[B3LYP] F8Y2Zn (C2/m): volume of the unit cell = 300.8 Å³, number of formula units Z = 2
[GGA-PBEsol] CSc6 (P-31m): volume of the unit cell = 149.4 Å³, number of atoms in the cell = 7
[r²SCAN] LuP3Zn3 (P6_3/mmc): volume of the unit cell = 264.5 Å³, number of atoms in the cell = 14, volume per atom = 18.89 Å³
[r2SCAN+U] AlCrNa2O4 (P2/m): volume of the unit cell (8 atoms) = 78.32 Å³
[r²SCAN] Cd2Zn2Se3Te (R3m): volume of the unit cell (hexagonal axes, 24 atoms) = 653.5 Å³, volume per atom = 27.23 Å³
[r²SCAN] GeO4Sn (I4_1md): volume of the unit cell = 257.0 Å³, number of formula units Z = 4
[GGA-PBEsol] CoHfLa2O6 (P4/mmm): volume of the unit cell (Z = 1) = 123.8 Å³, volume per atom = 12.38 Å³
[PET-OMAD-S (machine-learned potential)] CdPbS2 (P-4m2): volume of the unit cell (Z = 1) = 117.8 Å³, volume per atom = 29.46 Å³